First-principles data

HSE06 gives ordered Cs0.5Rb0.5OsO4 (#12) a computed electronic band gap of 1.50 eV.
r²SCAN predicts that Fe4O9Ti2 (#9) has a D_calc of 5.02 g/cm3, an energy relative to the most stable decomposition products of 34 meV per atom and a cohesive energy E_c of 5.83 eV per atom.
r²SCAN gives C2Dy2Re (#62) an average Dy Bader charge of 1.62 e, an average Re Bader charge of 0.10 e and an average C Bader charge of -1.67 e.
PBE0 gives chalcopyrite ZnGeP2 (I-42d) (on the r2SCAN structure) a computed electronic band gap of 2.54 eV. Measurements on it find a band gap of 2.2 eV (chalcopyrite, 298 K).